PBEsol gives Sn2GeSi5 (space group Cm) a cell volume V of 377.2 Å³ and a number of formula units Z of 2.
r²SCAN+rVV10 predicts that Cu2AgAsS4 (space group Pmn2_1) has a conventional cell volume of 307.0 Å³ and a number of atoms in the cell of 16.
HSE06 predicts that ZnNi4La2Ge3 (space group P-4m2) has a cell volume V of 170.3 Å³ and a number of formula units Z of 1.
PET-MAD-S 1.6 (machine-learned potential) gives Pd3Sn4 (space group R-3m) a unit cell volume (hexagonal axes) of 445.1 Å³ and a number of atoms in the cell of 21.
revTPSS gives copper iron sulfide (space group I-42d) a volume of the conventional unit cell (16 atoms) of 282.9 Å³.
PBEsol predicts that Ir2RhPt (space group I4/mmm) has a unit cell volume (8 atoms) of 113.1 Å³ and a volume per atom of 14.14 Å³.
PBEsol gives chalcopyrite zinc germanium arsenide a unit cell volume (16 atoms) of 359.0 Å³.
r²SCAN predicts that Tl2NaKCl8 (space group I-4) has a unit cell volume of 685.8 Å³, a number of atoms in the cell of 24 and a volume per atom of 28.57 Å³.
PBEsol gives SRO (space group P6_3mc) a unit cell volume (10 atoms) of 133.5 Å³.
optPBE-vdW predicts that InSc5N6 (space group P2/m) has a unit cell volume of 142.1 Å³, a number of formula units Z of 1 and a volume per atom of 11.84 Å³.
r²SCAN gives AlTiN2 (space group Pmma) a unit cell volume of 84.39 Å³ and a number of atoms in the cell of 8.
HSE06 predicts that CuAuBa2P2 (space group P-6m2) has a unit cell volume of 148.2 Å³ and a number of atoms in the cell of 6.
MACE-MPA-0 (machine-learned potential) gives CuLaPS (space group P4/nmm) a unit-cell volume of 155.7 Å³, a number of formula units Z of 2 and a volume per atom of 19.46 Å³.
MACE-MPA-0 (machine-learned potential) predicts that EuCa3P2Br2 (space group Pm) has a unit cell volume of 228.6 Å³ and a number of atoms in the cell of 8.
PBEsol predicts that Al2Pd4TiHf (space group P-6m2) has a conventional cell volume of 128.4 Å³ and a number of formula units Z of 1.
EAM (force field) predicts that rhenium (space group P6_3/mmc) has a unit cell volume of 59.00 Å³ and a number of atoms in the cell of 4.
SevenNet-l3i5 (machine-learned potential) predicts that SnCs2GeI6 (space group P4/m) has a conventional cell volume of 461.1 Å³ and a number of formula units Z of 1.
PET-OMAD-S (machine-learned potential) gives 8H-silicon carbide (space group P6_3mc) a unit cell volume of 165.6 Å³ and a number of atoms in the cell of 16.
r²SCAN predicts that Co2CrVSi2 (space group P-62m) has a unit-cell volume (Z = 3) of 216.5 Å³.
PBEsol predicts that Pd7NiPtFeMn2 (space group Cm) has a cell volume V of 333.3 Å³ and a number of formula units Z of 2.
r²SCAN gives Zn2MnBa2Sb2O2 (space group I4/mmm) a volume of the unit cell of 389.5 Å³ and a number of formula units Z of 2.
PBEsol gives CoAgAl2 (space group P4/mmm) a volume of the unit cell (Z = 1) of 54.45 Å³ and a volume per atom of 13.61 Å³.
SevenNet-0 (machine-learned potential) gives TaSr6Se8 (space group Fm-3m) a unit-cell volume of 1919 Å³ and a number of formula units Z of 4.
r²SCAN predicts that MgCu2-type Ni2Sc has a volume of the unit cell (24 atoms) of 321.1 Å³.